We ran DFT (r2SCAN) on AlMnPt (space group P6_3/mmc) and found that its cell volume V (6 atoms) is 89.28 Å³.
When ordered Hf0.5Ti1.5CN (space group I4/mmm) is calculated with PET-OMAD-S (machine-learned potential), the cell volume V (16 atoms) is 163.5 Å³.
When LiAgCdSiS4 (space group I-4) is calculated with r²SCAN+rVV10, the cell volume V (16 atoms) is 336.5 Å³.
When Pb2SSe2Zn (space group I-4m2) is calculated with DFT (r2SCAN), the cell volume V is 381.1 Å³ and the number of atoms in the cell is 12.
We ran DFT (r2SCAN) on Ti2ReB2 (space group P4/mbm) and found that its cell volume V (10 atoms) is 111.2 Å³.
When BaGa2Ni (space group R-3m) is calculated with PET-OMat-S (machine-learned potential), the cell volume V (hexagonal axes) is 278.4 Å³ and the number of formula units Z is 3.
We ran r²SCAN+SOC on B2Ir3 (space group Fdd2) and found that its cell volume V (Z = 8) is 474.8 Å³ and its volume per atom is 11.87 Å³.
We ran DFT (r2SCAN) on CsPO3 (space group P21/c) and found that its cell volume V is 373.6 Å³, its number of formula units Z is 4 and its volume per atom is 18.68 Å³.
When Li2BeB2O5 (space group C2/c) is calculated with DFT (r2SCAN), the cell volume V is 352.8 Å³, the number of atoms in the cell is 40 and the volume per atom is 8.820 Å³.
We ran GFN1-xTB (tight binding) on hexagonal close-packed Pd and found that its cell volume V is 31.81 Å³ and its number of atoms in the cell is 2.
We ran DFT-PBEsol on Pb5S2I6 (space group C2/m) and found that its cell volume V is 910.8 Å³ and its number of atoms in the cell is 26.
When Ga2Hf2Mg (space group P4/mbm) is calculated with DFT-PBE, the cell volume V is 190.2 Å³ and the number of atoms in the cell is 10.
We ran PET-OMAD-S (machine-learned potential) on beta-CCuNS (space group R3m) and found that its cell volume V (hexagonal axes, 12 atoms) is 199.1 Å³.
We ran DFT-PBEsol on BiCo2In2Ni2Sb (space group Pm) and found that its cell volume V (8 atoms) is 136.6 Å³.
When N2O6Zn (space group Pa-3) is calculated with hybrid DFT (HSE06), the cell volume V (36 atoms) is 430.9 Å³.
We ran r²SCAN+rVV10 on GeNi (space group P4/nmm) and found that its cell volume V is 51.32 Å³ and its number of atoms in the cell is 4.